Simulation summary

Calculations on KBrCl2 in R-3m with r²SCAN yield a unit-cell volume (hexagonal axes, Z = 3) of 347.4 Å³.
Calculations on chalcopyrite LiGaTe₂ in I4̄2d, no. 122 with r²SCAN yield a volume of the conventional unit cell of 481.0 Å³, a number of formula units Z of 4 and a volume per atom of 30.06 Å³.
Calculations on triclinic HBO₂ in P1, no. 1 with r2SCAN+rVV10 yield a volume of the conventional unit cell (Z = 2) of 62.08 Å³.
With r²SCAN, we obtain for LaMn2Ga2 in I4/mmm (remark: not the ground state) a cell volume V (10 atoms) of 205.9 Å³.
With r²SCAN, we obtain for rhombohedral Sn₅Sb₆ in R3̄m, no. 166 a unit cell volume (hexagonal axes) of 976.8 Å³ and a number of formula units Z of 3.
Calculations on rhombohedral CdAlSbTe in R3m, no. 160 with r²SCAN yield a unit cell volume (hexagonal axes, Z = 3) of 384.0 Å³.
Calculations on tetragonal Ba₂MgF₆ in I4/mmm, no. 139 with PBEsol yield a unit cell volume of 263.0 Å³ and a number of atoms in the cell of 18.
With PBEsol, we obtain for monoclinic Rh₂CuAl₅ in Pm, no. 6 a unit cell volume (Z = 1) of 111.6 Å³.
Calculations on monoclinic KGdSnTe₄ in P2₁, no. 4 with r2SCAN+rVV10 yield a unit cell volume of 509.6 Å³ and a number of atoms in the cell of 14.
Calculations on monoclinic Cd₅HgSTe₅ in Cm, no. 8 with PBE yield a volume of the unit cell of 840.9 Å³, a number of formula units Z of 2 and a volume per atom of 35.04 Å³.
With PET-OMAD-S (machine-learned potential), we obtain for hcp Zn in P63/mmc a volume of the conventional unit cell (2 atoms) of 28.32 Å³ and a volume per atom of 14.16 Å³.
Calculations on rhombohedral CeNi(BO₃)₂ in R3̄, no. 148 with r2SCAN+U yield a cell volume (hexagonal axes, 30 atoms) of 318.3 Å³ and a volume per atom of 10.61 Å³.
Calculations on rock-salt ScN in Fm3̄m, no. 225 with PW91 yield a unit cell volume of 92.02 Å³, a number of atoms in the cell of 8 and a volume per atom of 11.50 Å³.
Calculations on antifluorite Li₂S with PET-OMAD-S (machine-learned potential) yield a unit-cell volume of 180.6 Å³, a number of atoms in the cell of 12 and a volume per atom of 15.05 Å³.
Calculations on rhombohedral Mg₂PBr in R3m, no. 160 with PBE+D3(BJ) yield a volume of the conventional unit cell (hexagonal axes, Z = 3) of 317.6 Å³.
With SevenNet-l3i5 (machine-learned potential), we obtain for alpha-LiGaO₂ in R3̄m, no. 166 a cell volume V (hexagonal axes, Z = 3) of 110.3 Å³.
Calculations on tetragonal YAgOTe in P4/nmm, no. 129 with r²SCAN yield a conventional cell volume of 163.4 Å³ and a number of atoms in the cell of 8.
With MACE-MPA-0 (machine-learned potential), we obtain for FeNb2O6 in C2/m a volume of the unit cell of 236.9 Å³, a number of atoms in the cell of 18 and a volume per atom of 13.16 Å³.
Calculations on hexagonal Dy₃WO₆(BO₃) in P6₃, no. 173 with r²SCAN yield a cell volume V of 330.7 Å³ and a number of atoms in the cell of 28.
With r2SCAN+rVV10+SOC, we obtain for MoV2C2 in R-3m a unit-cell volume (hexagonal axes) of 159.8 Å³ and a number of atoms in the cell of 15.
With r2SCAN+rVV10, we obtain for rhombohedral Cd₃Zn₄Se₇ in R3, no. 146 a unit cell volume (hexagonal axes) of 1041 Å³ and a number of formula units Z of 3.
With PBEsol, we obtain for SrNiO2 in Cmcm a unit-cell volume (Z = 4) of 207.3 Å³.
With r²SCAN, we obtain for orthorhombic PbSn₃O₈ in Immm, no. 71 a unit-cell volume (Z = 2) of 301.2 Å³.
Calculations on tetragonal Ni₅ZnSe in P4/mmm, no. 123 with r2SCAN+rVV10 yield a volume of the conventional unit cell of 83.17 Å³ and a number of formula units Z of 1.
With PET-OMAD-S (machine-learned potential), we obtain for tetragonal Be₂SnPbSb₄ in I4̄, no. 82 a unit-cell volume (16 atoms) of 448.3 Å³.
Calculations on MgCdO2 in P-4m2 with WC yield a cell volume V of 56.57 Å³, a number of atoms in the cell of 4 and a volume per atom of 14.14 Å³.
With r²SCAN, we obtain for cubic Ba₃SrGa₂Sb₂O₁₂ in Pn3̄m, no. 224 a unit cell volume of 514.4 Å³, a number of atoms in the cell of 40 and a volume per atom of 12.86 Å³.
With PBEsol, we obtain for In3P2Sb in C2221 a volume of the unit cell of 687.0 Å³ and a number of formula units Z of 4.
With r²SCAN, we obtain for NaZnBi in P63mc a cell volume of 146.6 Å³ and a number of formula units Z of 2.
With PBE, we obtain for 4H-Ge a unit cell volume of 191.7 Å³ and a number of atoms in the cell of 8.
Calculations on monoclinic VPt₂Ni₂ in C2/m, no. 12 with SevenNet-0 (machine-learned potential) (remark: doubtful: it relaxed to a cell whose proportions differ from the given one's by over 8%) yield a volume of the conventional unit cell of 129.9 Å³ and a number of formula units Z of 2.
Calculations on BeZnIBr3 in P1 with r2SCAN+D3(BJ) yield a cell volume V (Z = 1) of 185.9 Å³.